Task: estimate the GGA-PBEsol result for a C-for-O substitution (C_O) (site 1 of 3) in B-V2O5 (with 10% carbon) (remark: doubtful: the moment doesn't fit the electron count, so bands are partly filled on this k-mesh).
Answer: net spin magnetization integrated over the cell 1.879 μ_B and max. atomic spin moment ms 0.709 μ_B